Simulation summary

According to HSE, a complex of fluorine replacing oxygen and magnesium replacing hafnium in HfO2 (space group Pca2_1, #29) (remark: shallow levels aren't counted) has a lowest stable charge of -3 e. At the r2SCAN+rVV10 level, Ba3Al2S6 (space group C2/c) (at 300 K) shows a cubic forces at classical thermal displacements percent of harmonic of 19, a four phonon percent of heat carrying phonons scattering of 8 and a tunnelling percent of conductivity of 15.